Calculated properties

Crystal, Symmetry, Case, Theory, Result
MgHgS2, P-4m2, constrained to the CdHgS2 lattice, DFT (PBEsol), average nearest-neighbour interatomic distance 2.515 Å; mean distance between the magnesium site and the 4 closest atoms 2.492 Å
NaLiNb2O6, R3, "-3.6% biaxial strain in the (0001) plane, other dimensions held", DFT (PBEsol), average nearest-neighbour interatomic distance 1.923 Å; min. Nb–1NN distance 1.869 Å; longest Nb–neighbour distance in the first coordination sphere 2.078 Å
Ga3Zn, Pm-3m, constrained to the Au3Zn lattice, DFT (PBEsol), average nearest-neighbour interatomic distance 2.843 Å; mean distance between the gallium site and the 12 closest atoms 2.843 Å
ScBi (scandium monobismuthide), Fm-3m, constrained to the ScSb lattice, DFT (PBEsol), average nearest-neighbour interatomic distance 2.904 Å; mean distance between the bismuth site and the 6 closest atoms 2.904 Å